| Formula | Symmetry | Functional | Remark | Result |
|---|---|---|---|---|
| Cu2SbTe2 | P6_3/mmc | r2SCAN+rVV10 | - | unit cell volume 225.9 Å³; number of atoms in the cell 10 |
| AgAuSrO2 | C2/c | SCAN+rVV10 | - | cell volume 342.8 Å³; number of formula units Z 4; volume per atom 17.14 Å³ |
| K4Pu3ZrSe8 | R-3m | r2SCAN+rVV10 | - | unit cell volume (hexagonal axes, Z = 3) 1390 Å³ |
| CoCu2Sn | P-6m2 | PET-OMat-S (machine-learned potential) | not the ground state | unit cell volume 65.25 Å³; number of formula units Z 1 |
| BaSrAg2In2 | P-3m1 | r²SCAN | - | volume of the unit cell 183.7 Å³; number of atoms in the cell 6 |
| Mg2IrSi2 | C2/m | r²SCAN | - | unit-cell volume (Z = 4) 335.4 Å³ |
| hawleyite (cadmium sulfide) | - | Stillinger-Weber (force field) | - | volume of the conventional unit cell (Z = 4) 198.7 Å³ |
| KEuAlNbO6 | P1 | r²SCAN | - | conventional cell volume 115.4 Å³; number of atoms in the cell 10; volume per atom 11.54 Å³ |
| Al5P4As | I-4m2 | GGA-PBE | - | unit cell volume 427.4 Å³; number of formula units Z 2; volume per atom 21.37 Å³ |
| Ta6Ge2P | P-62m | r²SCAN | - | unit-cell volume 146.7 Å³; number of atoms in the cell 9 |
| InGaPAs | Pmm2 | HSE06 | - | cell volume 193.8 Å³; number of formula units Z 2 |
| CaAgGeSi2 | I4mm | r²SCAN | - | cell volume V (Z = 2) 195.8 Å³ |